C14H10N4O4 (P-1, triclinic) was studied in HSE06+D3, where its unit cell volume (Z = 1) equals 336.7 Å³.
Within PBEsol, S1 Se1 Te2 Zn4 (R3m, rhombohedral) is found to have a unit-cell volume (hexagonal axes) of 582.0 Å³ and a number of formula units Z of 3.
Within r2SCAN, Ge1 Hg1 K2 Te4 (I-42m, tetragonal) is found to have a volume of the conventional unit cell (Z = 2) of 543.7 Å³.
ZrTiO4 (I-4m2) was studied in PBE, where its unit cell volume equals 157.4 Å³ and its number of atoms in the cell equals 12.
MgGeS3 (R-3) was studied in MACE-MPA-0 (machine-learned potential), where its conventional cell volume (hexagonal axes, Z = 6) equals 580.8 Å³.
As1 Bi3 Ge5 O18 Pb1 (P1, triclinic) was studied in r²SCANh, where its unit cell volume equals 849.0 Å³ and its number of atoms in the cell equals 56.
Within r2SCAN, V12Ir3Rh (Fm-3) is found to have a cell volume V (64 atoms) of 862.4 Å³.
ferrosilite (ferrous metasilicate) (Pbca, orthorhombic) was studied in MS2, where its volume of the unit cell equals 880.0 Å³, its number of atoms in the cell equals 80 and its volume per atom equals 11.00 Å³.
Within r2SCAN, Al1 Fe1 H6 Li1 (P6_3, hexagonal) is found to have a cell volume (Z = 2) of 139.9 Å³.
Mg1 Ni2 Y1 (P6_3/mmc, hexagonal) was studied in SOGGA11, where its unit cell volume equals 149.2 Å³ and its number of atoms in the cell equals 8.
Ac1 Cs1 Te2 (R-3m, rhombohedral) was studied in PBE, where its cell volume (hexagonal axes, Z = 3) equals 563.3 Å³ and its volume per atom equals 46.94 Å³.
Within LDA, β-FeSe (P4/nmm) (remark: not the ground state; doubtful) is found to have a conventional cell volume (4 atoms) of 69.02 Å³.
Within PBEsol, Hf4 N4 Sc1 (I4/m, tetragonal) is found to have a cell volume of 228.1 Å³ and a number of formula units Z of 2.
Within HSE06, 3R-copper aluminum oxide is found to have a volume of the unit cell (hexagonal axes, Z = 3) of 119.5 Å³ and a volume per atom of 9.960 Å³.
Br6 Ca1 Li2 Mg1 (R3, rhombohedral) was studied in PET-MAD-S 1.6 (machine-learned potential), where its volume of the unit cell (hexagonal axes) equals 781.3 Å³ and its number of formula units Z equals 3.
Within r2SCAN, In2 La2 Zn15 (R-3m, rhombohedral) is found to have a unit-cell volume (hexagonal axes, 57 atoms) of 980.4 Å³ and a volume per atom of 17.20 Å³.
Ag1 Br6 Mn1 Tl2 (C2/m, monoclinic) was studied in r²SCAN+U+rVV10, where its unit cell volume (20 atoms) equals 578.8 Å³ and its volume per atom equals 28.94 Å³.
Within r2SCAN, Al2 Mg1 Te4 (I-4, tetragonal) is found to have a unit cell volume of 460.8 Å³ and a number of atoms in the cell of 14.
Cl7 S1 Ti3 (P3, trigonal) was studied in r²SCAN+U+rVV10, where its conventional cell volume equals 251.8 Å³ and its number of atoms in the cell equals 11.
Within PET-MAD-S 1.6 (machine-learned potential), Cd2SeTe (P3m1) is found to have a cell volume V (4 atoms) of 128.1 Å³.
ordered HgS0.75Se0.25 (C2/m, monoclinic) was studied in PBE, where its conventional cell volume (16 atoms) equals 358.5 Å³.
Within SevenNet-l3i5 (machine-learned potential), yttrium orthoaluminate (YAlO3) (Imma, orthorhombic) is found to have a unit cell volume (Z = 4) of 209.0 Å³.
CsRbK2Au2Bi2 (Pm) was studied in PBEsol, where its unit cell volume equals 300.8 Å³, its number of atoms in the cell equals 8 and its volume per atom equals 37.59 Å³.
Within r²SCAN+D4, Ag2 I6 Pt1 (P-31m, trigonal) is found to have a unit-cell volume of 317.0 Å³ and a number of atoms in the cell of 9.
Cr2 Na1 Se4 (P2/m, monoclinic) was studied in r2SCAN, where its unit cell volume equals 159.7 Å³, its number of formula units Z equals 1 and its volume per atom equals 22.82 Å³.
Within PBEsol, tetragonal calcium tungstate is found to have a unit cell volume of 308.2 Å³ and a number of atoms in the cell of 24.
Within r2SCAN, AgIn3As2Se2 (P-4m2) is found to have a cell volume (8 atoms) of 226.5 Å³.
Within PBEsol, Ca1 Ga1 N1 (P4/nmm, tetragonal) is found to have a unit-cell volume of 93.48 Å³ and a number of formula units Z of 2.
Within PET-OMat-S (machine-learned potential), Al3 Co2 Ni1 (Cmmm, orthorhombic) is found to have a unit cell volume of 141.2 Å³ and a number of atoms in the cell of 12.
Mg1 Mn2 Pd9 (P4/mmm, tetragonal) was studied in r2SCAN, where its unit cell volume equals 179.5 Å³ and its number of formula units Z equals 1.
Ga1 Mg2 Rh1 (Fm-3m, cubic) was studied in r²SCAN+rVV10, where its unit cell volume equals 252.6 Å³ and its number of formula units Z equals 4.
beta-MgCl2 (P-3m1) was studied in SevenNet-0+D3(BJ) (machine-learned potential), where its unit cell volume equals 67.50 Å³, its number of formula units Z equals 1 and its volume per atom equals 22.50 Å³.